First-principles data

DFT-r2SCAN run on BaLa2(Te3O8)(TeO3)2 (No. 15) finished: mean phonon frequency (Ba) = 89 cm-1, mean phonon frequency (La) = 131 cm-1, mean phonon frequency (Te) = 180 cm-1, mean phonon frequency (O) = 394 cm-1